Computed values

Q: What does DFT-LDA give for BaSrC4 (space group P-1)?
A: The unit cell volume is 239.6 Å³, the number of formula units Z is 2 and the volume per atom is 19.97 Å³.

Q: What does r2SCAN meta-GGA give for Sr7Pd (space group I4/m)?
A: The unit cell volume is 1526 Å³ and the number of formula units Z is 4.